First-principles data

Within r2SCAN+DMFT at 600 K, paramagnetic, monoclinic N5 O1 Ti6 (space group C2/m) is found to have a DMFT mass enhancement of 1.22, a DMFT-calculated electronic heat capacity coefficient per f.u. of 15.4 mJ/(mol K²), a DMFT instantaneous local magnetic moment of 1.436 μB, a DMFT local moment m_loc on long timescales of 0.11 μB and a charge gap of the paramagnetic DMFT solution of 0.0 eV.